Computed values

monoclinic KPO3NH3 (potassium hydrogen phosphoramidate) in P21/c, no. 14, (011) surface, terminated by O over OH, from the bulk band edges / r²SCAN / surface ionization energy: 6.16 eV
orthorhombic C4H6MnO6 in P212121, no. 19, (010) surface, terminated by H over HO, O, H (out of C2H), a half layer of H, 2 C (out of C2H) and O, from the bulk band edges / r2SCAN+U+rVV10 / surface ionization energy: 6.39 eV
orthorhombic BaMg2O7Ti2 in Imm2, no. 44, (010) surface, terminated by TiO2 over BaO, from the bulk band edges / HSE / surface ionization energy: 7.07 eV
α-digallium tetrabromide in Pnna, no. 52, (001) surface, d_slab = 15.0 Å / SOGGA / surface ionization energy: 6.60 eV
monoclinic C12H10MgO5S in C2/c, no. 15, (11-1) surface, terminated by H (out of CH3) over H, a half layer of H, C, O, CO, CH2 (out of CH3) and MgH3, from the bulk band edges / r2SCAN+rVV10 / surface ionization energy: 5.19 eV
Ag2MgGeS4 in I-4, (112) surface, ending in S over Ag2MgGe, from the bulk band edges / HSE / surface ionization energy: 7.50 eV
tetragonal Al3As2CuSe2 in P-4m2, no. 115, (001) surface, terminated by a half layer of Cu over Se, from the bulk band edges / HSE / surface ionization energy: 5.45 eV